Formula, Space group, Functional, Electron DOS mass mde [m0], Effective DOS Nc (T = 300 K) [cm^-3], Splitting between the lowest CB and the next like-spin CB [eV], Hole effective mass [m0], Hole DOS effective mass [m0], NV (300 K) [cm^-3]
K2Cu2MnCl6, "C2/m, monoclinic", r2SCAN+U+rVV10, 0.51, 9.1e+18, 0.65, 3.8, 5.0, 2.8e+20